Simulation summary

compound & symmetry & case & functional & result & experiment \\
\hline
rock-salt NaF & Fm-3m & - & RPBE & E_f -2.63 eV atom⁻¹ & formation enthalpy = -576.6 kJ/mol, or -2.988 eV/atom (villiaumite) \\
K2PbMnI6 & R-3 & - & r²SCAN+U+rVV10 shifted to the HSE06 gap & energy at which direct absorption first reaches 1 per micrometre 3.33 eV; calculated offset of the absorption onset above the band gap 0.17 eV; energy at which direct absorption first reaches 10 per micrometre 3.49 eV; absorption coefficient at 589 nm from direct transitions 0.00 per μm; photovoltaic efficiency limit of a 0.5 μm film from direct optical transitions 2.1 % & - \\
V-terminated aluminium diboride-structured VB2(0001)–Au(111) interface & - & - & r²SCAN+rVV10 & interfacial cleavage energy 4.23 J/m^2; wetting angle θ 0 deg; equilibrium interface separation deq 2.10 Å & - \\
iridium vanadium oxide IrV3O9 & C2/c, no. 15 & (1 0 0) slab, terminated by a half layer of Ir, with O beneath, from the bulk band edges & r²SCAN+U & surface electron affinity (EA) 5.87 eV & - \\
sodium lanthanum bromide Na4La2Br9 & P-3c1, no. 165 & - & r²SCAN+rVV10 & cell volume per atom 31.7 Å3/atom & - \\
SiTeS & P2_1/c, no. 14 & iridium replacing silicon & r²SCAN+rVV10, against HSE06's band edges & donor ionization energy ΔED from the conduction band edge 2.14 eV; acceptor ionization energy 1.12 eV; depth of the defect's deepest level from the nearer band edge 1.12 eV & - \\
ordered CaGe0.5Si0.5N2 & I-4, no. 82 & - & r2SCAN meta-GGA & bulk modulus B0 138 GPa & - \\
Cs3Tl3CaCl8 & R-3m & - & r²SCAN+rVV10 & ΔE(VB1–VB2) 0.03 eV & - \\
Cr4SbSe8 & R-3m, no. 166 & neutral selenium vacancy (3-fold site), supercell of 26 atoms & r2SCAN meta-GGA & mean outward relaxation of the nearest neighbours around the defect 0.214 Å; maximum host-atom displacement 0.214 Å & - \\
ordered Cd0.8Hg0.2S0.2Te0.8 & R3m, no. 160 & - & PET-MAD-S 1.6+D3(BJ) (machine-learned potential) & elastic constant C44 9.51 GPa; ν (Hill average) 0.374; aggregate compressional wave velocity VP 3.110 km s⁻¹; transverse wave speed cT in a polycrystalline solid 1.395 km s⁻¹; Debye temperature from elastic constants 146.7 K & - \\
Tl2UPu2Se6 & C2/m & - & r²SCAN+rVV10 shifted to the HSE06 gap & calculated offset of the absorption onset above the band gap 0.08 eV; energy at which direct absorption first reaches 10 per micrometre 2.16 eV; absorption coefficient at 589 nm from direct transitions 6.3 per μm; photovoltaic efficiency limit of a 0.5 μm film from direct optical transitions 22.6 % & - \\
Al3As2Sb & Pmn21 & (010) surface, 12.4 Å film & sX-LDA & surface electron affinity (EA) 4.42 eV & - \\